{"compound": "hawleyite (CdS)", "system": "erbium dopant on a cadmium site (ErCd)", "method": "r²SCAN with HSE06 band edges", "remark": "further charges may be stable; 4f levels left out", "transition level above valence band (+1/0) [eV]": 2.08, "transition level below conduction band (+1/0) [eV]": 0.03}
{"compound": "Kr", "space_group": "P6_3/mmc, No. 194", "system": "3 GPa", "method": "PET-MAD-S 1.6+D3(BJ) (machine-learned potential)", "volume [Å³ per atom]": 32.9}
{"compound": "Zr5ZnSb3", "space_group": "P63/mcm", "method": "r²SCAN", "plasma frequency [eV]": 2.46, "rms Fermi velocity [×10⁵ m/s]": 3.40, "resistivity times mean free path [×10⁻¹⁶ Ω m²]": 30.1, "lowest plasma frequency [eV]": 2.43, "highest plasma frequency [eV]": 2.52, "resistivity times mean free path along best axis [×10⁻¹⁶ Ω m²]": 29.9}
{"compound": "CaRh2P2(103) surface", "space_group": "I4/mmm, No. 139", "system": "outermost layer Rh, subsurface P", "method": "r²SCAN", "tensile surface stress averaged over directions [N/m]": 0.3}
{"compound": "Mn2Ga2Ge", "space_group": "P-3m1, No. 164", "method": "SevenNet-0 (machine-learned potential)", "lowest optical phonon at the zone centre (negative if imaginary) [cm⁻¹]": 84.68}
{"compound": "La6CuSn2", "space_group": "P-62m, No. 189", "system": "recoil-free γ-ray resonance absorption by tin-119", "method": "r²SCAN", "isomer shift against CaSnO3 or SnO2 (Sn) [mm/s]": 1.84, "quadrupole splitting (Sn) [mm/s]": 0.19, "field gradient Vzz (Sn) [×10²¹ V/m²]": -2.32, "field gradient's asymmetry (Sn)": 0.01}
{"compound": "LaInSnBi", "space_group": "Pmmm, No. 47", "method": "r²SCAN+rVV10", "states at the Fermi level per eV per atom of its element (Bi 6s)": 0.049, "states at the Fermi level per eV per atom of its element (Bi 6p)": 0.35}
{"compound": "Na2Sn(OH)6", "space_group": "R-3, No. 148", "method": "r²SCAN+rVV10", "quadrupole coupling size (H) [MHz]": 0.294, "highest NQR line (H) [MHz]": 0.225}
{"compound": "double perovskite Cs2AgAuCl6", "space_group": "I4/mmm, No. 139", "system": "[001] axis strained uniaxially by +1.6%", "method": "rSCAN", "hole mass (harmonic mean over directions) [m_e]": 0.375}
{"compound": "NiCrO3", "space_group": "P-1, No. 2", "method": "HSE", "theoretical band gap [eV]": 2.00}
{"compound": "CaAuAs", "space_group": "P-6m2, No. 187", "method": "PET-MAD-S 1.6 (machine-learned potential)", "shear modulus (Hill average) [GPa]": 25.90, "Young's modulus (Hill average) [GPa]": 67.68, "elastic constant C11 [GPa]": 125.4, "elastic constant C12 [GPa]": 65.67, "elastic constant C13 [GPa]": 24.72, "elastic constant C33 [GPa]": 76.91}
{"compound": "NbRuNiCu", "space_group": "P-1", "method": "N12", "volume [Å³ per atom]": 13.1}
{"compound": "RbK2Sn2Cl7", "space_group": "Imm2, No. 44", "method": "r²SCAN+rVV10", "electron mass (along a) [m_e]": 0.23, "electron mass (along c) [m_e]": 1.9}
{"compound": "Au4SnSb3", "space_group": "Pm-3m, No. 221", "method": "r²SCAN", "mean Bader charge (Au) [e]": -0.61, "mean Bader charge (Sn) [e]": 0.79, "mean Bader charge (Sb) [e]": 0.55}
{"compound": "V4SbSe8", "space_group": "I-4m2", "method": "r²SCAN", "mean Bader charge (V) [e]": 1.35, "mean Bader charge (Sb) [e]": 0.96, "mean Bader charge (Se) [e]": -0.80}
{"compound": "NdIrIn2", "space_group": "Cmcm", "method": "r²SCAN", "plasma frequency [eV]": 3.89, "rms Fermi velocity [×10⁵ m/s]": 4.65, "resistivity times mean free path [×10⁻¹⁶ Ω m²]": 16.1, "lowest plasma frequency [eV]": 3.48, "highest plasma frequency [eV]": 4.21, "resistivity times mean free path along best axis [×10⁻¹⁶ Ω m²]": 13.5}
{"compound": "ordered Sn0.5Ge0.0625Si0.4375", "space_group": "P-4, No. 81", "system": "neutral silicon self-interstitial (Si_i), periodic cell with 32 atoms", "method": "SCAN", "theoretical gap between filled and empty levels [eV]": 0.053}
{"compound": "Mg2ZrRh4Ga", "space_group": "P4/mmm, No. 123", "method": "r²SCAN", "field gradient Vzz (Ga) [×10²¹ V/m²]": 0.42, "field gradient's asymmetry (Ga)": 0.00, "quadrupole coupling size (Ga) [MHz]": 1.75, "highest NQR line (Ga) [MHz]": 0.875}
{"compound": "hexagonal Cr2AlC(0001)/tetragonal SnO(001) interface", "method": "r²SCAN+rVV10", "shortest distance across [Å]": 2.51, "interface dipole [eV]": 0.703}
{"compound": "TiPtZn", "space_group": "P6_3/mmc, No. 194", "method": "r²SCAN", "unscreened plasma energy of free electrons [eV]": 3.85, "least unscreened plasma energy over polarisations [eV]": 3.54, "lowest plasmon [eV]": 12.59, "plasmonic quality −ε1/ε2 at 633 nm": 0.18, "sunlight absorbed by an opaque piece [%]": 37, "daylight through a 10 nm film [%]": 18}
{"compound": "Be2Sn2As3P", "space_group": "C2, No. 5", "system": "arsenic vacancy (VAs), 2a (0, 0.8, 0)", "method": "r²SCAN with HSE06 band edges", "transition level above valence band (+1/0) [eV]": 0.57, "transition level below conduction band (+1/0) [eV]": 0.80, "transition level above valence band (0/-1) [eV]": 0.88, "transition level below conduction band (0/-1) [eV]": 0.48}
{"compound": "Cr3MoSe8", "space_group": "Pm", "system": "at 600 K", "method": "r²SCAN+rVV10", "remark": "metallic, and in good metals electrons carry most of the heat; the lattice part leaves out scattering by electrons, so may be too high", "lattice thermal conductivity within one 100 nm grain (a) [W/(m K)]": 9.0, "lattice thermal conductivity within one 100 nm grain (b) [W/(m K)]": 11, "lattice thermal conductivity within one 100 nm grain (c) [W/(m K)]": 0.57}
{"compound": "Li4SmY3S8", "space_group": "R-3m, No. 166", "method": "r²SCAN", "electron mass (in the ab plane) [m_e]": 0.50, "electron mass (along c) [m_e]": 0.61}
{"compound": "Sc6MnCu5", "space_group": "Immm, No. 71", "method": "r²SCAN", "field gradient Vzz (Mn) [×10²¹ V/m²]": -2.04, "field gradient's asymmetry (Mn)": 0.77, "quadrupole coupling size (Mn) [MHz]": 16.3, "highest NQR line (Mn) [MHz]": 4.48}